Computed values

DFT (PBE) run on Ta₂O₅ [Cmmm] finished: unit-cell volume (14 atoms) = 197.8 Å³